First-principles data

BaAlPbH [P3m1, no. 156] was studied in r²SCAN+rVV10, where its conventional cell volume equals 99.20 Å³, its number of atoms in the cell equals 4 and its volume per atom equals 24.80 Å³.
MoNb6Pd [I4/mmm, no. 139] was studied in PET-MAD-S 1.6 (machine-learned potential), where its unit cell volume equals 278.1 Å³ and its number of atoms in the cell equals 16.